* melt-quenched amorphous Si19.5B16.6O63.9: r²SCAN+rVV10 (remark: a learned potential made the glass) optical dielectric constant 2.11, static relative permittivity 3.53
* Cs2TeO4 (space group I4/mmm, no. 139): PET-OMat-S (machine-learned potential) lowest optical-branch frequency at the BZ center (negative for an imaginary mode) 75.74 cm⁻¹
* YPd5Ga (space group P4/mmm, no. 123): DFT-r2SCAN ħω_p 4.33 eV, Fermi velocity v_F (rms) 6.47 ×10⁵ m/s, bulk resistivity × electron mean free path 17.7 ×10⁻¹⁶ Ω m², lowest free-carrier plasma energy 4.27 eV, ω_p,max 4.36 eV, product of bulk resistivity and mean free path (ρ_0λ) along the optimal axis 17.2 ×10⁻¹⁶ Ω m²
* In2Ge2O7 (space group Fd-3m, no. 227), oxygen self-interstitial, at the chemical potential limit most favorable to the defect: r²SCAN with HSE06 band edges (remark: further charges may be stable) formation energy in the 0 charge state with the Fermi level at the valence band maximum 3.29 eV, formation energy in the -1 charge state with the Fermi level at the valence band maximum 7.20 eV, formation energy in the -2 charge state with the Fermi level at the valence band maximum 9.99 eV
* BiInSe3 (space group R3m, no. 160): DFT-r2SCAN refractive index for light polarized perpendicular to the c axis 3.626, refractive index for light polarized along the c axis 3.124
* CsDyS2 (space group R-3m, no. 166), T = 300 K: r²SCAN+rVV10 wavenumber below which modes carry 50% of the heat in a polycrystal with 100 nm grains 59 cm⁻¹, wavenumber below which modes carry 90% of the heat in a polycrystal with 100 nm grains 115 cm⁻¹
* Sc3Al3WO12 (space group R3, no. 146): MN12-SX calculated E_g 5.3 eV
* Tl2ThSe3 (space group C2/m, no. 12): r²SCAN+rVV10 conduction-band effective mass 0.76 mₑ
* Li2Ba2ZrSe5 (space group C2/m): PET-OMat-S (machine-learned potential) Debye temperature (elastic) 214.0 K
* Sc4Ru2GaSn (space group R-3m, no. 166): DFT-r2SCAN interband ε_2 at 0.5 eV 34, interband ε_2 at 0.75 eV 34, interband ε_2 at 1 eV 42, interband ε_2 at 1.25 eV 22, interband ε_2 at 1.5 eV 17, interband ε_2 at 2 eV 12
* Rb2Hg3S4 (space group Ibam, no. 72), rubidium self-interstitial, at the chemical potential limit most favorable to the defect: r²SCAN+rVV10 with HSE06 band edges (remark: further charges may be stable) formation energy ΔE_f with the Fermi level at the center of the bandgap 1.98 eV
* DyZn (space group Pm-3m): DFT-r2SCAN density of states at the Fermi level 1.06 per eV per atom
* W2RuPt9 (space group P4/mmm, no. 123): DFT-r2SCAN near-Fermi-level density of states (DOS, window half-width ≈ 0.4 eV) 1.110 states/eV per atom, Voigt–Reuss–Hill shear modulus 101.4 GPa, polycrystalline Young's modulus (Hill) 272.0 GPa, elastic tensor component C11 381.6 GPa, elastic tensor component C12 238.9 GPa, elastic tensor component C13 239.9 GPa
* C10H6I2N2O4 (space group P-1, no. 2): r²SCAN+D4 conduction-band effective mass 4.73 mₑ
* NaCdAlAs2 (space group Cmc21, no. 36): r²SCAN+rVV10 crystallographic density D_x 4.37 g cm⁻³, E_hull (compound itself excluded from the hull) 91 meV/atom, energy of cohesion 2.92 eV/atom
* sapphire (Al2O3), titanium-fluorine pair (Ti_Al–F_O): PBE0 (1+/2+) defect level above the top of the valence band 3.85 eV, (0/1+) defect level above the top of the valence band 5.87 eV, (2−/0) defect level above the top of the valence band 7.91 eV